Simulation summary

When triclinic CoFe4AlO8 (#2) is calculated with r²SCAN+U, the size of the bipolar splitting is 0.00 eV.